DFT results

Formula & Symmetry & Case & Method & Remark & Result \\
\hline
melt-quenched amorphous Si-N-B-H (21 at.% N, 11 at.% B and 8 at.% H, balance Si, 2.279 g/cm3) & - & - & r2SCAN+rVV10 & a learned potential made the glass; the alloy has partly unmixed; this method failed its lab check; its conductivities tend to be low & Allen-Feldman thermal conductivity at 300 K 0.701 W/(m K); thermal diffusivity at 300 K 0.398 mm²/s \\
CsAs4F13 & I-4 & holes & r2SCAN + SOC & The holes are so heavy that they may hop rather than move in bands, which the calculation assumes & highest power factor over relaxation time (300 K) 6.5 ×10¹⁰ W/(m K² s); highest power factor over relaxation time (600 K) 7.9 ×10¹⁰ W/(m K² s); highest power factor over relaxation time (900 K) 9.2 ×10¹⁰ W/(m K² s) \\
AuZnIn$_{2}$ & Amm2 & - & DFT (r2SCAN) & - & plasma frequency 8.10 eV; rms Fermi velocity 13.2 ×10⁵ m/s; resistivity times mean free path 10.2 ×10⁻¹⁶ Ω m²; lowest plasma frequency 7.48 eV; highest plasma frequency 8.41 eV; resistivity times mean free path along best axis 9.27 ×10⁻¹⁶ Ω m² \\
Y6GeTe3S2 & C2/m & - & r2SCAN+rVV10 & - & absorption of a small sphere in water (400 to 700 nm) 18 μm²/μm³; absorption of a small sphere in water (700 to 1350 nm) 13 μm²/μm³ \\